* Ti5WO13 (P21/c): HSE magnetic moment 0.00 μB per formula unit
* PtNi₃O₆ (R3, No. 146): MVS magnetic moment 0.00 μB per formula unit
* Cs3Er2F9 (R3m): r²SCAN (remark: 4f moments left out) total magnetic moment 0.00 μB/formula unit
* La3Zn2Al4 (C2/m): r²SCAN total magnetic moment 0.73 μB/formula unit